{"compound": "Hf₂BiNaO₆", "space_group": "Imm2", "system": "+2% uniaxial strain along [001], other dimensions held", "method": "GW (G0W0@r²SCAN)", "calculated band gap [eV]": 4.45}
{"compound": "Ni₂CoMo₂Si₄(112̄0) surface", "space_group": "P3̄m1", "system": "3.8 Å film", "method": "HSEsol", "calculated band gap [eV]": 0.00}
{"compound": "PuTl₆O₁₂", "space_group": "R3̄", "method": "HSE06", "calculated band gap [eV]": 0.00}
{"compound": "PtHf₂Se₄Te₂", "space_group": "Cm", "method": "HSE06+D3(BJ)", "calculated band gap [eV]": 0.83}
{"compound": "TcPd₈Se₁₅", "space_group": "P1", "method": "HSE06", "calculated band gap [eV]": 0.18}
{"compound": "ordered CdS₀.₂₅Te₀.₇₅", "space_group": "R3m", "method": "HSE06", "calculated band gap [eV]": 1.12}
{"compound": "GeSi7", "space_group": "I-42m", "system": "+2% biaxial strain in the (001) plane", "method": "PBEsol", "calculated band gap [eV]": 0.15}
{"compound": "lanthanum yttrium oxide (LaYO₃)", "space_group": "P3̄m1", "system": "-1% uniaxial strain along [0001]", "method": "mBEEF", "calculated band gap [eV]": 4.67}
{"compound": "AlMgKBr₆", "space_group": "P3̄1c", "method": "HSE06", "calculated band gap [eV]": 5.05}
{"compound": "C22H15ClN2", "space_group": "P-1", "method": "HSE06", "calculated band gap [eV]": 3.37}
{"compound": "Fe₂SrTlBr₈", "space_group": "P1", "method": "HSE06", "calculated band gap [eV]": 1.49}
{"compound": "Sc3Se2", "space_group": "Pnma", "method": "HSE06", "calculated band gap [eV]": 0.00}
{"compound": "barium titanate (BaTiO₃)", "space_group": "Amm2", "system": "+3.38% shear strain between [100] and [001]", "method": "B3PW91", "calculated band gap [eV]": 4.19, "measured": "BaTiO3 (P4mm): band gap 3.3 eV (n-type)"}
{"compound": "Ta₂NiSr₃O₉", "space_group": "P3̄m1", "method": "HSE06", "calculated band gap [eV]": 4.71}
{"compound": "Ru₆AgPt", "space_group": "P4/mmm", "method": "PBEsol", "calculated band gap [eV]": 0.00}
{"compound": "Ca₂Sr₂AsS₂Cl", "space_group": "Imm2", "method": "WC", "calculated band gap [eV]": 1.06}